Calculated properties

With PBEsol+DMFT, we obtain for PdPt4 in No. 12 a Sommerfeld constant of 23.635 mJ/(mol K²).
With a learned potential, harmonic, at constant volume, without any electrons' part, on a structure that the potential relaxed and DFT didn't, we obtain for MgTe in P6422 a MLIP harmonic CV(298 K) of 47.0 J/(mol K).
With PBEsol+DMFT, we obtain for orthorhombic palladium monosilicide (PdSi) (uniaxial strain ∥ [010]: +1.5%) a Sommerfeld constant of 1.078 mJ/(mol K²).
With r²SCAN, harmonic, we obtain for Ca2Pd6P3 in P-62m an upper bound over lower bound of the lowest forbidden phonon frequency range (DFT-r2SCAN, 1 if there is none) of 1.14, a zero-point vibrational energy (ZPVE) from the r2SCAN meta-GGA of 33.3 meV/atom and an entropy of lattice vibrations at 298 K at the r2SCAN level of 359 J/(mol K).
Calculations on rhombohedral LaCuO3 ((10-10) biaxial strain, ε = -0.5%) with PBEsol+DMFT yield a Sommerfeld constant of 3.640 mJ/(mol K²).
Calculations on Sc3RuCoGa4 in No. 174 with PBEsol+DMFT yield a Sommerfeld constant of 14.760 mJ/(mol K²).
With r²SCAN, we obtain for Ni2CuGa2 in No. 127 an energy above the hull (EAH) of 100 meV/atom, an energy of cohesion of 4.00 eV/atom, a Fermi-level density of states of 0.42 per eV per atom, a band-structure Sommerfeld coefficient γ_band of 4.90 mJ/(mol K²) and a ρ_calc of 8.57 g cm⁻³.
Calculations on TaNbWRu3 in P4mm with PBEsol+DMFT yield a Sommerfeld constant of 14.352 mJ/(mol K²).